Simulation summary

With DFT-r2SCAN, we obtain for Mn₅Sb₂ (space group Ibam) a site moments (Sb) of -0.04 μB. Calculations on K₃CrS₄ (space group Fmm2) with r2SCAN+rVV10 yield a site moments (Cr) of 1.12 μB. Calculations on NiPd₂Pt₃ (space group C2/c) with DFT-r2SCAN yield a site moments (Ni) of 1.24 μB and a site moments (Pd) of 0.29 μB. With r2SCAN+rVV10, we obtain for BiMnSe₃ (space group P2₁/m) a site moments (Mn) of 3.93 μB.